fcc Cu
functional: DFT-PBEsol
unit cell volume (4 atoms): 45.77 Å³

tetragonal Ga2SiS (#122)
functional: DFT (LDA)
volume of the conventional unit cell: 332.2 Å³
number of atoms in the cell: 16
volume per atom: 20.76 Å³

monoclinic Sn4C5 (#12)
functional: DFT-PBEsol
cell volume: 263.0 Å³
number of formula units Z: 2

rhombohedral Ba2Pd6AgB (#166)
functional: DFT (r2SCAN)
unit cell volume (hexagonal axes, 30 atoms): 604.8 Å³

hexagonal Ca3Ag3P2Bi (#174)
functional: r2SCAN+D3(BJ)
volume of the unit cell: 194.1 Å³
number of atoms in the cell: 9

monoclinic Mg2HgZnSe3S (#8)
functional: hybrid DFT (HSE06)
unit cell volume: 404.3 Å³
number of formula units Z: 2

Hg2Cd2ZnTe5 (C2)
functional: r2SCAN+rVV10
volume of the conventional unit cell: 665.4 Å³
number of atoms in the cell: 20
volume per atom: 33.27 Å³

trigonal CsCu3SSe (#156)
functional: MS0
volume of the unit cell (Z = 1): 170.8 Å³

A15 V3Pd (Pm-3n)
functional: DFT (r2SCAN)
volume of the unit cell: 109.3 Å³
number of formula units Z: 2

tetragonal ZnAl2S4 (#111)
functional: DFT-PBEsol
cell volume: 140.8 Å³
number of atoms in the cell: 7

rhombohedral NaTi3O2N2 (#166)
functional: DFT (r2SCAN)
cell volume V (hexagonal axes): 239.0 Å³
number of atoms in the cell: 24

W3GaC2 (P63/mmc)
functional: DFT-PBEsol
unit cell volume (Z = 2): 146.8 Å³
volume per atom: 12.23 Å³